DFT results

According to DFT-r2SCAN, LaScIr [No. 62] has a reflectance (450 nm) of 42 %, a reflectance (550 nm) of 45 %, a reflectance (633 nm) of 47 % and a reflectance (650 nm) of 48 %.
At the MS2 level, Sr2Rh [No. 225] (remark: doubtful: it includes the strain energy of another functional's geometry) shows an energy of formation of 0.04 eV/atom.
At the DFT-HSE06 level, C26H34N2O4S4 [P-1] shows a theoretical band gap of 1.63 eV.
According to r²SCAN+rVV10, Cd2P2Se6 [No. 148] has a volume of 24.8 Å³/atom.
At the r²SCAN+rVV10 level, Ca2PbAlF9 [No. 2] shows an elastic constant (C44) of 27.3 GPa, an elastic constant (C55) of 27.2 GPa, an elastic constant (C66) of 41.1 GPa, an elastic constant (C14) of -3.2 GPa, an elastic constant (C15) of -4.4 GPa and an elastic constant (C16) of 8.4 GPa.
According to DFT-r2SCAN, a (001)-oriented ordered Mg0.75Zn0.25O surface [No. 123] (MgO termination above MgO and MgO, from the bulk band edges) has a surface ionization energy of 4.52 eV.
According to r²SCAN+rVV10, CoFeS2 [No. 39] has a mean phonon frequency (Co) of 177 cm-1, a mean phonon frequency (Fe) of 205 cm-1 and a mean phonon frequency (S) of 264 cm-1.
According to DFT-HSE06, the random-alloy phase of (Ni0.375Mg0.625)2GeO4 [No. 227] has a theoretical band gap of 4.21 eV.
According to r²SCAN+rVV10, Cs3Ca2PaTe6 [C2/m] has a theoretical least direct gap of 1.54 eV and a theoretical band gap with spin-orbit coupling of 1.24 eV.
According to DFT-r2SCAN, a (100)-oriented Ta2Be surface [No. 140] has a surface energy of 3.00 J/m2.
According to SCAN, V5RhIn2 [No. 115] (under +4.5% shear between [100] and [001]) has a theoretical band gap of 0.00 eV.
At the DFT-r2SCAN level, La3Rh2Sn4 [No. 12] shows a field gradient Vzz (Rh) of 4.77 ×10²¹ V/m² and a field gradient's asymmetry (Rh) of 0.76.
At the WC level, a (010)-oriented ordered Cd0.8Hg0.2Te surface [No. 8] (film thickness 4.6 Å) (remark: doubtful: it includes the strain energy of another functional's geometry) shows a surface energy of 0.24 J/m2.
At the DFT-HSE06 level, Ta2W2O11 [No. 166] shows a theoretical band gap of 4.32 eV.
According to DFT-r2SCAN, MgCu4Sn [No. 216] has a phonon energy below which half of the resistivity at 77 K lies of 11 meV.
At the r²SCAN+rVV10 level, Zn2Sn2As3P [No. 5] (temp. 600 K) shows a lattice thermal conductivity within one 100 nm grain (a) of 3.9 W/(m K), a lattice thermal conductivity within one 100 nm grain (b) of 3.9 W/(m K) and a lattice thermal conductivity within one 100 nm grain (c) of 3.8 W/(m K).
At the r²SCAN+U level, Na3CrO4 [P21] shows a Curie temperature of 4.4 K, a mean field temperature of 6.3 K, a Curie Weiss temperature of 6.3 K, a magnon bandwidth of 7.0 meV, a spin wave stiffness of 12 meV Å² and an exchange stiffness of 0.04 pJ/m.
According to DFT-r2SCAN, CaAuIn2 [No. 63] has a resistivity times mean free path along worst axis of 24.0 ×10⁻¹⁶ Ω m².
According to r²SCAN+rVV10, RbAlBr4 [No. 62] has a quadrupole coupling size (Al) of 0.937 MHz and a highest NQR line (Al) of 0.260 MHz.
At the DFT-r2SCAN level, berthierite (FeSb2S4) [No. 62] (remark: without LO-TO splitting) shows a top optical phonon of 351 cm-1.
At the DFT-r2SCAN level, MgIn8Sn2 [No. 123] shows a volume of 27.1 Å³/atom.
According to PET-OMat-S (machine-learned potential), Pt3Ni2Au [No. 123] has an energy of formation of -0.05 eV/atom.
At the AM05 level, ZrPd3Si2 [No. 191] shows an energy of formation of -0.65 eV/atom.
At the DFT-r2SCAN level, LaMgGa4 [No. 191] shows an interband ε2 (3 eV) of 17 and an interband ε2 (5 eV) of 7.2.